[HSE06] La1 N2 O1 Ta1 (Fmmm): conventional cell volume = 520.2 Å³, number of formula units Z = 8
[PBEsol+D3(BJ)] ordered HgS0.5Te0.5 (P6_3mc): unit cell volume = 232.1 Å³, number of atoms in the cell = 8
[PBEsol] Ba1 Co2 Ge2 (I4/mmm): unit cell volume (Z = 2) = 188.0 Å³
[PBEsol] Cd1 F6 Si1 (R-3): volume of the conventional unit cell (hexagonal axes, 24 atoms) = 304.7 Å³
[PBEsol] HfAu2Sn (Fm-3m): unit cell volume = 308.5 Å³, number of formula units Z = 4
[r2SCAN] Ba2Zr5O9 (P4/mmm): cell volume = 236.5 Å³, number of atoms in the cell = 16, volume per atom = 14.78 Å³
[PET-OMAD-S+D3(BJ) (machine-learned potential)] Au3 Bi2 Cs1 Rb2 (R-3m): unit-cell volume (hexagonal axes, 24 atoms) = 731.3 Å³, volume per atom = 30.47 Å³
[PBEsol] body-centered cubic gold: cell volume = 34.02 Å³, number of atoms in the cell = 2, volume per atom = 17.01 Å³